Formula, Symmetry, Theory, Result
MoTaS4, #6, r2SCAN+rVV10, stiffness matrix element C11 221 GPa; stiffness matrix element C12 53.7 GPa; stiffness matrix element C13 8.8 GPa; stiffness matrix element C22 225 GPa; stiffness matrix element C23 8.7 GPa; stiffness matrix element C33 51.2 GPa
In4Pt2Zr5(011) surface, #55, r2SCAN, surface energy per unit area 1.59 J m-2
Tl2KRb3I6, #12, HSE06, calculated smallest valence-to-conduction band separation at the same k-point 4.20 eV; calculated band gap including spin-orbit coupling 3.83 eV; calculated smallest same-k valence-to-conduction gap with SOC 3.83 eV
B4AsP3, P-43m, HSE06, calculated energy gap 1.88 eV